DFT results

WCu2 [P6/mmm]; DFT-PBEsol; cell volume: 38.13 Å³; number of formula units Z: 1
SnGe3Se3Te [Amm2]; DFT-HSE06; cell volume: 400.2 Å³; number of formula units Z: 2; volume per atom: 25.01 Å³
ZrGaInAl [Pmmm]; DFT (LDA); cell volume: 72.36 Å³; number of atoms in the cell: 4
HfCo2P2 [P-3m1]; PET-OMat-S (machine-learned potential); cell volume: 69.48 Å³; number of formula units Z: 1
Cu2CdGeTeSSe2 [Cm]; HISS+SOC; cell volume: 375.6 Å³; number of formula units Z: 2; volume per atom: 23.47 Å³
SnSiGe2 [P-4m2]; PET-MAD-S 1.6 (machine-learned potential); cell volume: 199.4 Å³; number of formula units Z: 2
Bi3InS6 [R3m]; r2SCAN+rVV10; cell volume (hexagonal axes): 755.7 Å³; number of atoms in the cell: 30
Fe3PdC [Pm-3m]; DFT-PBEsol; cell volume (5 atoms): 53.78 Å³
cobalt monoboride [Cmcm]; DFT (LDA); cell volume (8 atoms): 59.20 Å³
Hg3Pb4 [I4/mmm]; DFT-r2SCAN; cell volume (Z = 2): 392.8 Å³
TaNbAu8 [Cmmm]; DFT-r2SCAN; cell volume: 350.0 Å³; number of formula units Z: 2
NbAl [P4/mmm]; DFT-r2SCAN; cell volume: 33.40 Å³; number of formula units Z: 1
Mo3Ga2B2 [Immm]; SevenNet-0 (machine-learned potential); cell volume: 173.5 Å³; number of atoms in the cell: 14
SiGeS2Se2 [P21]; rev-vdW-DF2; cell volume: 305.9 Å³; number of formula units Z: 2
ZrW2TaC4 [C2/m]; MACE-MPA-0 (machine-learned potential); cell volume (Z = 2): 180.1 Å³
La2LuTaO7 [Cmmm]; DFT-PBE; cell volume (Z = 2): 323.7 Å³; volume per atom: 14.72 Å³